DFT results

Li2RuIn in F-43m was studied in rSCAN, where its volume of the conventional unit cell equals 246.8 Å³ and its number of formula units Z equals 4. Within HSE, Cu4La2GeSbP2 in I212121 is found to have a volume of the conventional unit cell (Z = 4) of 738.4 Å³.